Computed values

[r2SCAN meta-GGA] α-B2O3 (P3121), (10-10) surface, ending in BO (out of BO2) over BO, O, O, BO, B, BO2 and O, from the bulk band edges: E_vac − E_VBM = 9.05 eV